DFT results

Fe6CoPt in Amm2; PET-OMat-S (machine-learned potential); unit-cell volume: 197.6 Å³; number of atoms in the cell: 16
InAlAs<sub>2</sub> in Pmn2<sub>1</sub>; DFT (r2SCAN); volume of the unit cell (8 atoms): 203.8 Å³
Ti3GaC in Pm-3m; hybrid DFT (HSE06); volume of the unit cell (Z = 1): 70.36 Å³
RbCa<sub>2</sub>O<sub>6</sub>At in R-3; hybrid DFT (HSE06); cell volume (hexagonal axes, 30 atoms): 502.4 Å³; volume per atom: 16.75 Å³